Li<sub>3</sub>OCl (Pm-3m), V<sub>Li</sub><sup>0</sup> center, lithium chemical potential at its upper limit by r²SCAN -> defect formation enthalpy ΔH<sub>f</sub> 4.12 eV
WPt<sub>2</sub>Ge<sub>3</sub> (Pmc2<sub>1</sub>), V<sub>Ge</sub><sup>0</sup> center (next to 2 Ge, 5 Pt and 1 W), pure-element reservoirs, 24-atom supercell by SevenNet-0 (machine-learned potential) (remark: doubtful: it relaxed to a cell whose proportions differ from the given one's by over 8%) -> defect formation enthalpy ΔH<sub>f</sub> 1.12 eV
Y<sub>5</sub>Rh<sub>2</sub>Sn (Fmmm), V<sub>Y</sub><sup>0</sup> center (site 2 of 3), pure-element reservoirs, 32-atom supercell by r²SCAN -> defect formation enthalpy ΔH<sub>f</sub> 2.19 eV
Sc6ZnSb2 (P-62m), neutral Sb vacancy, 27-atom cell, from the pure elements by PET-OMAD-S (machine-learned potential) -> defect formation enthalpy ΔH<sub>f</sub> 3.82 eV